Calculated properties

We ran r²SCAN+rVV10 on In3Te (space group I4/mmm) and found that its ωp is 4.31 eV, its root-mean-square Fermi velocity is 8.18 ×10⁵ m/s, its bulk resistivity × electron mean free path is 22.8 ×10⁻¹⁶ Ω m², its lowest plasma frequency ωp is 3.55 eV, its ωp,max is 4.64 eV and its ρ × λ (best axis) is 19.6 ×10⁻¹⁶ Ω m².